Calculated properties

Pt₇Bi (space group Fm3̄m) | r2SCAN | colour parameter L*: 81 | a*: 2 | CIELAB yellow-blue coordinate b*: 1 | chroma C*: 2